Computed values

Crystal & Space group & Case & Functional & Remark & Result \\
\hline
IrMnAgO$_6$ & P$\bar{3}$1c & - & hybrid DFT (HSE06) & - & computed band gap in one spin channel 0.68 eV \\
PbBaCl$_4$ & P4/mmm & neutral Pb monovacancy (VPb), 24-atom supercell, elemental reference states & hybrid DFT (HSE06) & doubtful: it includes the strain energy of another functional's geometry & E$_{form}$ 6.60 eV \\
AlGa$_7$Sb$_8$ & F$\bar{4}$3m & Sb-on-Ga antisite (SbGa), on the 4a site, fractional coordinates 0, 0, 0 & hybrid DFT (HSE06) & further charges may be stable & 300 K emission peak width (FWHM) for capture of a CBM electron by the +2 charge state 0.20 eV \\
USiSe & I4/mmm & - & AM05+SOC & - & electronic DOS in a window of about ±0.4 eV centered on the Fermi energy 1.479 states/eV per atom; maximum site-projected spin moment 1.042 μB; magnitude of the largest atomic orbital magnetic moment 1.508 μB \\
AgBaSb & P6$_3$/mmc & free holes & r²SCAN + spin-orbit coupling & The undoped crystal's own electrons and holes change the coefficient by 10 μV/K or more up to 10¹⁸ per cm³ at 300 K, up to 10¹⁹ at 600 K and up to 10¹⁹ at 900 K, and the second set's often at heavier doping and lower temperature too. Those values hang on the gap, and on giving electrons and holes the same relaxation time. r2SCAN usually makes a gap too narrow. HSE06 gives these bands a gap of 0.33 eV & absolute Seebeck coefficient S(T = 600 K) at doping level N = 1e+18 cm⁻³ 37 μV K⁻¹; absolute Seebeck coefficient S(T = 600 K) at doping level N = 1e+19 cm⁻³ 123 μV K⁻¹; absolute Seebeck coefficient S(T = 600 K) at doping level N = 1e+20 cm⁻³ 83 μV K⁻¹ \\
rhombohedral KErTe$_2$(10$\bar{1}$1)/trigonal BaMg$_2$P$_2$(10$\bar{1}$1) junction & - & - & r²SCAN+rVV10 with HSE06 band edges & 4f levels left out & barrier height for holes going from the film to the substrate -0.88 eV; barrier height for electrons going from the substrate to the film -0.99 eV \\
BaSb$_2$F$_{12}$ & P$\bar{1}$ & Ge-for-Sb substitution (GeSb), at the allowed chemical potentials that minimize its formation energy & r²SCAN+rVV10 with HSE06 band edges & further charges may be stable & formation energy E$_f$ of the defect with charge -1 for a Fermi level at the top of the valence band 4.60 eV \\
GaAu$_8$Si$_2$ & C2/m & - & DFT (r2SCAN) & - & total DOS at the Fermi energy calculated with SOC 0.24 per eV per atom \\
Sc5Hf3Hg3B12Bi & P3m1 & - & DFT (r2SCAN) & - & atomic volume 13.4 Å³/atom \\
matlockite-type NdOCl & - & (103) surface, Cl termination above NdO & DFT (r2SCAN) & - & E$_{surf}$ 0.67 J m⁻² \\
TaFeSe$_3$ & Cmc2$_1$ & - & r²SCAN+rVV10 & - & electron occupation of the 3d subshell per iron atom 6.5; centroid of the occupied Fe 3d PDOS (E$_F$ = 0) -2.78 eV; electron occupation of the 5d subshell per tantalum atom 3.9; electron occupation of the 4p subshell per selenium atom 4.5; centroid of the occupied Se 4p PDOS (E$_F$ = 0) -3.33 eV \\
K3YIn2O6 & C2/m & - & DFT (r2SCAN) & - & atomic volume 15.0 Å³/atom \\